DFT results

At the DFT-r2SCAN level, rhombohedral MnAuS2 in R-3m, #166 shows an energy above hull of 12 meV/atom, a cohesive energy of 3.75 eV/atom, a states at Fermi level of 0.34 per eV per atom, an unenhanced Sommerfeld coefficient of 3.24 mJ/(mol K²), a density of 6.53 g/cm³ and a formation energy with spin-orbit coupling of -0.603 eV/atom.
According to DFT-r2SCAN, TiPdAuZn in F-43m has an energy above hull of 56 meV/atom, a cohesive energy of 3.90 eV/atom, a states at Fermi level of 0.74 per eV per atom, an unenhanced Sommerfeld coefficient of 6.96 mJ/(mol K²), a density of 11.19 g/cm³ and a formation energy with spin-orbit coupling of -0.498 eV/atom.
According to DFT-r2SCAN, monoclinic Ca8ZnGa2 in C2/m, #12 has an energy above hull of 9 meV/atom, a cohesive energy of 2.44 eV/atom, a states at Fermi level of 0.36 per eV per atom, an unenhanced Sommerfeld coefficient of 9.2 mJ/(mol K²) and a density of 2.55 g/cm³.
According to DFT-r2SCAN, Sc3CoNi2 in P4/mmm has an energy above hull of 4 meV/atom, a cohesive energy of 4.77 eV/atom, a states at Fermi level of 0.49 per eV per atom, an unenhanced Sommerfeld coefficient of 7.02 mJ/(mol K²) and a density of 5.52 g/cm³.